Computed values

tetragonal perovskite CoBiO3 / r2SCAN+U / mean Bader charge (Bi) 1.95 e / mean Bader charge (Co) 1.64 e / mean Bader charge (O) -1.20 e
InAu2Sr3 [P4/mmm] / r2SCAN / mean Bader charge (Sr) 1.33 e / mean Bader charge (Au) -1.38 e / mean Bader charge (In) -1.23 e